Simulation summary

tetragonal SnAu₂MgSr [I4̄m2, #119] / DFT-HSE06 / volume of the conventional unit cell: 244.6 Å³ / number of formula units Z: 2
Cs4RbK3F8 [R-3m] / DFT-r2SCAN / unit-cell volume (hexagonal axes): 1116 Å³ / number of formula units Z: 3 / volume per atom: 23.25 Å³
trigonal ordered In₀.₅Ga₀.₅Bi [P3m1, #156] / DFT (LDA) / unit-cell volume: 402.9 Å³ / number of atoms in the cell: 12
rhombohedral Mn₅Mg₂STe₆ [R3m, #160] / DFT-r2SCAN (remark: not the ground state) / volume of the conventional unit cell (hexagonal axes, Z = 3): 1307 Å³
trigonal SnCdCaH₂ [P3m1, #156] / MACE-MPA-0 (machine-learned potential) / volume of the unit cell: 90.21 Å³ / number of atoms in the cell: 5
triclinic Zn₄HgCdMg₆O₁₂ [P1, #1] / DFT-PBEsol / cell volume V: 302.4 Å³ / number of atoms in the cell: 24
Ta2W2O11 [C2] / r2SCAN+U / unit cell volume (30 atoms): 416.4 Å³
stannite Cu2CdSnS4 [I-42m] / DFT-r2SCAN / conventional cell volume (Z = 2): 339.4 Å³ / volume per atom: 21.22 Å³
cubic Sn₂Cu [Fm3̄m, #225] / OFR2 / volume of the unit cell: 260.4 Å³ / number of formula units Z: 4 / volume per atom: 21.70 Å³
orthorhombic VTi₁₅N₈ [Imm2, #44] / DFT-r2SCAN / conventional cell volume: 583.2 Å³ / number of formula units Z: 2 / volume per atom: 12.15 Å³
cubic Ir₈Si₅ [Pm3̄m, #221] / DFT-r2SCAN / cell volume (13 atoms): 183.6 Å³
tetragonal TiPbO₃ / DFT-PBE / unit cell volume (5 atoms): 70.18 Å³
monoclinic ZnMg₂O₃ [C2/m, #12] / SevenNet-l3i5 (machine-learned potential) / volume of the unit cell (24 atoms): 236.1 Å³ / volume per atom: 9.839 Å³
orthorhombic PtNiTa₅Ti [Pmm2, #25] / PET-OMat-S (machine-learned potential) / conventional cell volume (Z = 1): 133.9 Å³
monoclinic SnHgCu₂TeSe₃ [Cm, #8] / r2SCAN+rVV10 / volume of the conventional unit cell (Z = 2): 410.2 Å³
cubic Y₃KF₁₀ [Fm3̄m, #225] / DFT-r2SCAN / unit-cell volume (112 atoms): 1537 Å³
monoclinic GaCuI₄ [P2/m, #10] / r2SCAN+D3(BJ) / cell volume V: 186.2 Å³ / number of formula units Z: 1
orthorhombic SmLiSi [Pnma, #62] / vdW-DF-cx / unit-cell volume: 243.1 Å³ / number of formula units Z: 4
TiPtS4 [P-3m1] / r2SCAN+D3(BJ) / volume of the conventional unit cell (Z = 1): 114.9 Å³
M'-YTaO4 [P2/c] / BLYP / unit cell volume: 156.5 Å³ / number of atoms in the cell: 12
orthorhombic NaSiB₆ [Cmce, #64] / DFT-r2SCAN / volume of the conventional unit cell: 597.8 Å³ / number of atoms in the cell: 64
trigonal SiGe [P3m1, #156] / GFN1-xTB (tight binding) / unit cell volume: 139.1 Å³ / number of formula units Z: 3 / volume per atom: 23.18 Å³
rhombohedral NbTiP₂ [R3m, #160] / MACE-MPA-0 (machine-learned potential) / cell volume V (hexagonal axes): 184.4 Å³ / number of formula units Z: 3
Ge7Si6C [R3m] / DFT-PBEsol / unit cell volume (hexagonal axes, 42 atoms): 834.3 Å³
monoclinic Sr₂Zn₃P₂O₁₄Te₂ [P2₁/c, #14] / r2SCAN+rVV10 / unit cell volume (Z = 2): 615.9 Å³ / volume per atom: 13.39 Å³
BiSI [I41md] / DFT-r2SCAN / cell volume V: 851.5 Å³ / number of atoms in the cell: 24 / volume per atom: 35.48 Å³
rhombohedral InYSe₂ [R3̄m, #166] / SevenNet-l3i5 (machine-learned potential) / volume of the conventional unit cell (hexagonal axes, 12 atoms): 357.4 Å³
HgInTeI [P3m1] / HSE06+D3 / unit cell volume: 149.5 Å³ / number of atoms in the cell: 4
hexagonal Ta₃RuS₆ [P6₃22, #182] / DFT-r2SCAN / cell volume V (20 atoms): 342.8 Å³
tetragonal NiMo₂W [P4/mmm, #123] / MACE-MPA-0 (machine-learned potential) / unit cell volume: 58.15 Å³ / number of atoms in the cell: 4
L12 GaPt₃ / revTPSS / unit cell volume (Z = 1): 58.80 Å³ / volume per atom: 14.70 Å³
ScInN2 [P-4m2] / AM05 / unit cell volume: 60.11 Å³ / number of formula units Z: 1